Computed values

formula & space group & method & result \\
\hline
Bi2TeS5 & Cmcm & r²SCAN+rVV10 & field gradient Vzz (Bi) -24.1 ×10²¹ V/m²; field gradient's asymmetry (Bi) 0.12; quadrupole coupling size (Bi) 246 MHz; highest NQR line (Bi) 40.9 MHz; field gradient Vzz (Te) -23.0 ×10²¹ V/m²; field gradient's asymmetry (Te) 0.42 \\
Ca2Pd4ZnSi3 & P-4m2 & r²SCAN & field gradient Vzz (Ca) 0.68 ×10²¹ V/m²; field gradient's asymmetry (Ca) 0.51; quadrupole coupling size (Ca) 0.670 MHz; highest NQR line (Ca) 0.140 MHz; field gradient Vzz (Zn) 2.80 ×10²¹ V/m²; field gradient's asymmetry (Zn) 0.00 \\
TlCrTe2 & P-3m1 & r²SCAN+rVV10 & field gradient Vzz (Te) 5.61 ×10²¹ V/m²; field gradient's asymmetry (Te) 0.00 \\
PaRb2Cl6 & P-3m1 & r²SCAN+rVV10 & field gradient Vzz (Rb) -1.11 ×10²¹ V/m²; field gradient's asymmetry (Rb) 0.00; quadrupole coupling size (Rb) 3.57 MHz; highest NQR line (Rb) 1.78 MHz; field gradient Vzz (Cl) 2.52 ×10²¹ V/m²; field gradient's asymmetry (Cl) 0.66 \\